First-principles data

| compound | space group | method | result |
|---|---|---|---|
| ordered SrAg3In0.5Ga0.5 | C2/m | r2SCAN meta-GGA | magnitude of CQ(In) 207 MHz; position of the highest-frequency peak in the indium NQR spectrum 34.5 MHz; EFG Vzz (Ga) 6.41 ×10²¹ V/m²; EFG asymmetry (Ga) 0.25; magnitude of CQ(Ga) 26.5 MHz; position of the highest-frequency peak in the gallium NQR spectrum 13.4 MHz |
| Ba2SrMg3 | P4/mmm | r2SCAN meta-GGA | magnitude of CQ(Sr) 11.5 MHz; position of the highest-frequency peak in the strontium NQR spectrum 1.91 MHz |
| Ti4TaGe3 | I4/mcm | r2SCAN meta-GGA | magnitude of CQ(Ta) 281 MHz; position of the highest-frequency peak in the tantalum NQR spectrum 60.2 MHz |
| VPd6Al | P4/mmm | r2SCAN meta-GGA | magnitude of CQ(Al) 0.293 MHz; position of the highest-frequency peak in the aluminum NQR spectrum 0.088 MHz |
| delafossite EuCuO2 | - | r²SCAN+U | magnitude of CQ(O) 3.15 MHz; position of the highest-frequency peak in the oxygen NQR spectrum 0.944 MHz |
| Sr2Pt4InAl3 | P-4m2 | r2SCAN meta-GGA | magnitude of CQ(In) 25.6 MHz; position of the highest-frequency peak in the indium NQR spectrum 4.27 MHz |
| Ni9InGe2 | P4/mmm | r2SCAN meta-GGA | magnitude of CQ(Ge) 3.03 MHz; position of the highest-frequency peak in the germanium NQR spectrum 0.505 MHz |
| Ga2CrMoO6 | C2/c | r²SCAN+U | magnitude of CQ(Cr) 7.18 MHz; position of the highest-frequency peak in the chromium NQR spectrum 3.64 MHz; EFG Vzz (Mo) -3.40 ×10²¹ V/m²; EFG asymmetry (Mo) 0.27; magnitude of CQ(Mo) 1.81 MHz; position of the highest-frequency peak in the molybdenum NQR spectrum 0.535 MHz |
| K2Pu2VS6 | C2/m | r²SCAN+rVV10 | magnitude of CQ(V) 2.42 MHz; position of the highest-frequency peak in the vanadium NQR spectrum 0.494 MHz |
| Mg3Pt4B3 | I-43d | r2SCAN meta-GGA | magnitude of CQ(B) 0.838 MHz; position of the highest-frequency peak in the boron NQR spectrum 0.419 MHz |
| Ba4BiAsI2 | P2/m | r²SCAN+rVV10 | magnitude of CQ(As) 22.6 MHz; position of the highest-frequency peak in the arsenic NQR spectrum 11.7 MHz |
| K2NiCl5 | I4mm | r²SCAN+U+rVV10 | magnitude of CQ(Ni) 3.31 MHz; position of the highest-frequency peak in the nickel NQR spectrum 1.66 MHz |
| RbGdW2O8 | C2/c | r2SCAN meta-GGA | magnitude of CQ(Gd) 379 MHz; position of the highest-frequency peak in the gadolinium NQR spectrum 196 MHz; EFG Vzz (W) 30.3 ×10²¹ V/m²; EFG asymmetry (W) 0.73 |
| NaNi4P3 | P4/mmm | r2SCAN meta-GGA | magnitude of CQ(Ni) 10.2 MHz; position of the highest-frequency peak in the nickel NQR spectrum 5.48 MHz |
| SrBi | P6_3/mmc | r²SCAN+rVV10 | magnitude of CQ(Bi) 1096 MHz; position of the highest-frequency peak in the bismuth NQR spectrum 183 MHz |
| CoNiPt2 | Cmmm | r2SCAN meta-GGA | magnitude of CQ(Ni) 6.93 MHz; position of the highest-frequency peak in the nickel NQR spectrum 3.65 MHz |
| Li2Co(CO3)(SO4) | P21/m | r²SCAN+U | magnitude of CQ(Co) 99.5 MHz; position of the highest-frequency peak in the cobalt NQR spectrum 21.3 MHz; EFG Vzz (C) 3.26 ×10²¹ V/m²; EFG asymmetry (C) 0.22; EFG Vzz (S) -0.41 ×10²¹ V/m²; EFG asymmetry (S) 0.12 |
| ordered Ba0.5Ca0.5Ga2 | Immm | r2SCAN meta-GGA | magnitude of CQ(Ca) 0.273 MHz; position of the highest-frequency peak in the calcium NQR spectrum 0.058 MHz; EFG Vzz (Ga) 4.59 ×10²¹ V/m²; EFG asymmetry (Ga) 0.17; magnitude of CQ(Ga) 19.0 MHz; position of the highest-frequency peak in the gallium NQR spectrum 9.54 MHz |
| RbLiMnI4 | I-4 | r²SCAN+U+rVV10 | magnitude of CQ(Li) 0.024 MHz; position of the highest-frequency peak in the lithium NQR spectrum 0.012 MHz; EFG Vzz (Mn) 7.25 ×10²¹ V/m²; EFG asymmetry (Mn) 0.00; magnitude of CQ(Mn) 57.8 MHz; position of the highest-frequency peak in the manganese NQR spectrum 17.3 MHz |
| CsCmGeS4 | P2_12_12_1 | r²SCAN+rVV10 | magnitude of CQ(Ge) 13.7 MHz; position of the highest-frequency peak in the germanium NQR spectrum 2.20 MHz |
| HfNbIr2 | P4/mmm | r2SCAN meta-GGA | magnitude of CQ(Nb) 5.24 MHz; position of the highest-frequency peak in the niobium NQR spectrum 0.873 MHz |
| La2Ni2Cu | P4/mbm | r2SCAN meta-GGA | magnitude of CQ(Ni) 20.6 MHz; position of the highest-frequency peak in the nickel NQR spectrum 10.3 MHz; EFG Vzz (Cu) 3.23 ×10²¹ V/m²; EFG asymmetry (Cu) 0.00; magnitude of CQ(Cu) 17.2 MHz; position of the highest-frequency peak in the copper NQR spectrum 8.59 MHz |
| Zr4CuGe | I422 | r2SCAN meta-GGA | magnitude of CQ(Cu) 7.01 MHz; position of the highest-frequency peak in the copper NQR spectrum 3.50 MHz; EFG Vzz (Ge) 9.17 ×10²¹ V/m²; EFG asymmetry (Ge) 0.00; magnitude of CQ(Ge) 43.5 MHz; position of the highest-frequency peak in the germanium NQR spectrum 7.24 MHz |
| La2Pd3Zn2 | C2/m | r2SCAN meta-GGA | magnitude of CQ(Zn) 18.1 MHz; position of the highest-frequency peak in the zinc NQR spectrum 5.39 MHz |